DFT results

We ran r²SCAN+SOC on p-type carriers in CdI2-type hafnium ditelluride (remark: The undoped crystal's own electrons and holes change the coefficient by 10 μV/K or more up to 10²⁰ per cm³ at 300 K, up to 10²⁰ at 600 K and up to 10²¹ at 900 K, and the second set's often at heavier doping and lower temperature too. Those values, of which some even have their sign reversed, hang on the overlap, and on giving electrons and holes the same relaxation time. r2SCAN can close a real gap. HSE06 gives these bands no gap) and found that its Seebeck coefficient at 600 K and a carrier concentration of 1e+18 cm⁻³ is -38 uV/K, its Seebeck coefficient at 600 K and a carrier concentration of 1e+19 cm⁻³ is -37 uV/K, its Seebeck coefficient at 600 K and a carrier concentration of 1e+20 cm⁻³ is -32 uV/K and its Seebeck coefficient at 600 K and a carrier concentration of 1e+21 cm⁻³ is 27 uV/K.